{"formula": "Zr2Cu3Zn9", "sg": "Cmcm", "xc": "r²SCAN", "electrons per atom (filled shells, Zr 4d)": 3.8, "band centre from the Fermi level (filled shells, Zr 4d) [eV]": -1.89, "electrons per atom (filled shells, Cu 3d)": 9.8, "band centre from the Fermi level (filled shells, Cu 3d) [eV]": -3.40, "electrons per atom (filled shells, Zn 3d)": 10, "band centre from the Fermi level (filled shells, Zn 3d) [eV]": -7.53}
{"formula": "Gd5In3O", "sg": "I4/mcm", "xc": "r²SCAN", "mean Bader charge (Gd) [e]": 1.38, "mean Bader charge (In) [e]": -1.83, "mean Bader charge (O) [e]": -1.42}